When intermetallic ScTi7Al24 (P4/mmm, no. 123) is calculated with r²SCAN, the volume per atom is 15.9 Å³ per atom.
When intermetallic Hf2MnRu (P4/mmm, no. 123) is calculated with r²SCAN, the interband contribution to ε2 at 3 eV is 15 and the interband contribution to ε2 at 5 eV is 11.
We ran r²SCAN on the (100) surface of SrAu3Al2 (Pnma) (ending in Au over Sr) and found that its directionally averaged tensile surface stress is -0.1 N/m.
When the Ba 3d core level of BaTi2O5 (Pnma) (reference: barium, in space group 229) is calculated with r²SCAN, the binding energy below the valence band edge is 777.57 eV, the core-level ΔEb is -2.93 eV, the initial-state contribution to the binding energy shift is -4.88 eV and the BE shift due to core-hole screening is 1.95 eV.
We ran r²SCAN on Hf2N2Se (P63/mmc, no. 194) (+1.5% biaxial strain in the (0001) plane) (remark: without LO-TO splitting) and found that its maximum zone-center phonon frequency (no LO-TO splitting) is 658 cm^-1.
When CdCuAgSiTe4 (I-4, no. 82) is calculated with HSE, the computed smallest valence-to-conduction band separation at the same k-point is 1.43 eV.
When TlAu2GaS4 (I-4) is calculated with r²SCAN with spin-orbit coupling, the E_inv (r2SCAN, negative for inverted bands) is -0.54 eV.
When BaAlSi5O2N7 (P1) (at 300 K) is calculated with r²SCAN, the cubic anharmonic force as a percentage of the harmonic force at classical thermal displacements is 12, the percentage share of four-phonon interactions in the scattering of heat-conducting phonons is 12 and the 100 × κC/(κP + κC) is 4.
We ran r²SCAN+D3 on a-Se0.48Ge0.39Si0.13 (remark: a learned potential made the glass) and found that its form. energy is -0.145 eV/atom.
We ran r²SCAN+rVV10 on barium magnesium bromide (BaMgBr4) (I41/a, no. 88) and found that its electron eff. mass (ab plane) is 0.33 m_e and its effective mass of electrons along the crystallographic c axis is 0.37 m_e.
We ran r²SCAN on the (301) intermetallic Mn2Be surface (I4/mcm, no. 140) and found that its WF is 4.10 eV.
When the (010) intermetallic ThAu surface (Cmcm, no. 63) (Th-terminated, with Au beneath) is calculated with r²SCAN, the out-of-plane displacement of outer thorium atoms (positive away from the slab centre) is -0.19 angstrom.